| formula | space group | case | functional | remark | computed energy band gap [eV] | lab value |
|---|---|---|---|---|---|---|
| chalcopyrite CuGaS2 | I-42d | +0.75% uniaxial strain along [100] | GW (G0W0 from r2SCAN) | - | 1.66 | unstrained CuGaS2 (chalcopyrite, I-42d): band gap 2.43 eV (300 K) |
| trigonal CaAgCl3 | P-31m, no. 162 | - | HSE06 | - | 4.85 | - |
| C10H9N3O3 | P-1 | - | r2SCAN+rVV10 | - | 3.27 | - |
| tetragonal Sc2AgCu2 | I4/mmm, no. 139 | - | r2SCAN+SOC | - | 0.00 | - |
| cubic Fe4P6ON12 | I-43m, no. 217 | - | HSE06 | - | 3.62 | - |
| rhombohedral Al6WO12 | R-3, no. 148 | under 6 GPa pressure | DSH | - | 5.85 | - |
| CaO2 | I4/mmm | at 12 GPa | AM05 | - | 2.73 | - |
| orthorhombic mercury monoxide | - | - | rev-vdW-DF2 | doubtful | 1.03 | band gap 1.9 eV (montroydite) |
| TlS3Cl | P-1 | - | HSE06 | - | 2.90 | - |
| monoclinic Sr2AuAsO6 | C2/m, no. 12 | biaxially strained by +1.5% in the (010) plane | r2SCAN | - | 1.91 | - |
| tetragonal Ba8Hf6O19 | P4/mmm, no. 123 | - | r2SCAN | - | 0.00 | - |
| hexagonal LaGa2 | P6/mmm, no. 191 | -3.6% (11-20) biaxial strain, out-of-plane dimension fixed | PBEsol | - | 0.00 | unstrained LaGa2 (P6/mmm): band gap 0 eV (a metal, no gap) |
| orthorhombic Bi2SnO6 | Pna21, no. 33 | - | HSE06 | - | 2.69 | - |
| BiSBr | P21/m | +0.8% biaxial strain in the (100) plane | evGW@r2SCAN | - | 2.64 | unstrained BiSBr (Pnma): optical gap 1.96 eV (optical absorption) |
| orthorhombic BaBF5 | Pmn21, no. 31 | biaxially strained by +1.5% in the (001) plane | HSE06 | - | 9.73 | - |
| monoclinic C2H4N2Se2 | P21/c, no. 14 | - | HISS+SOC | - | 2.89 | - |